DFT results

| crystal | symmetry | functional | average QTAIM charge of Y [e] | average QTAIM charge of Ni [e] | average QTAIM charge of Sb [e] |
|---|---|---|---|---|---|
| monoclinic Y$_4$NiSb | P2$_1$/m | DFT-r2SCAN | 1.16 | -2.59 | -2.06 |